First-principles data

r2SCAN meta-GGA run on Y6VO12 (R-3) finished: formation energy = -3.50 eV/atom
r2SCAN meta-GGA run on Mo2Ag2Cu (I4mm), under 8 GPa pressure (remark: without LO-TO splitting) finished: highest zone-center phonon frequency = 245 cm-1
r2SCAN meta-GGA run on SrSc2Pd9 (R-3m) finished: volume = 17.8 Å³/atom
r2SCAN meta-GGA run on Ba4Pd2Au (R-3m) finished: density of states within about 0.2 eV of the Fermi level = 0.557 states/eV per atom
DD-r2SCANH run on Ga4AlP5 (R3m) finished: calculated smallest direct gap = 2.794 eV
LDA+U run on C10H8I2N2Ni (C2/c), at the lattice parameters of C10H8I2N2Pt finished: calculated smallest direct gap = 1.332 eV
r2SCAN+U+rVV10 run on Sr3Co2O5Br2 (Imm2) finished: formation energy = -2.19 eV/atom
r2SCAN+rVV10 run on NbRu(101) deposited on RbLaSe2(10-14) finished: shortest distance across = 2.72 Å, interface dipole = 1.44 eV
r2SCAN meta-GGA run on Mg5MnPt6 (Immm), neutral Pt vacancy (next to 7 Mg, 1 Mn and 4 Pt), 24-atom cell, from the pure elements finished: formation energy = 2.06 eV
a dielectric-dependent hybrid with spin–orbit coupling run on Ca0.5Sr0.5TiO3/KTaO3 heterojunction, pseudomorphic on KTa0.5Sb0.5O3(001) finished: hole barrier from the first layer into the second = 0.368 eV, calculated first layer's gap = 3.61 eV, calculated second layer's gap = 3.78 eV
r2SCAN+rVV10 run on Li3Al5Te8 (P1) finished: density = 4.13 g/cm³, energy above competing phases = 92 meV/atom, cohesive energy = 3.36 eV/atom
r2SCAN meta-GGA run on YPd3As2 (P-3m1) finished: unscreened plasma energy of free electrons = 5.14 eV, least unscreened plasma energy over polarisations = 4.66 eV, lowest plasmon = 14.74 eV, plasmonic quality −ε1/ε2 at 633 nm = 0.11, sunlight absorbed by an opaque piece = 42 %, daylight through a 10 nm film = 45 %